Computed values

Li7P5 in P-43m
functional: LAK
magnetic moment: 0.00 μB per formula unit

PdCo in P4/mmm, No. 123
functional: PBE
total magnetic moment per formula unit: 2.27 μB

Nb<sub>2</sub>TaN<sub>3</sub> in P-6m2, No. 187
functional: r2SCAN
magnetic moment: 0.00 μB/formula unit

Ni<sub>3</sub>Nb<sub>2</sub>Se<sub>8</sub> in Pbam, No. 55
functional: r2SCAN
total magnetic moment per formula unit: 0.00 μB

Ca2B8O15 in P-1
functional: r2SCAN
magnetic moment: 1.0 μB per formula unit

ZnHf in Pm-3m, No. 221
functional: r2SCAN
magnetic moment per formula unit: 0.00 μB

RbPt2B2 in C2/m
functional: PBEsol
magnetic moment per formula unit: 0.00 μB

K2Ni2O3F2 in C2/m
functional: r2SCAN
net moment: 0.00 μB/formula unit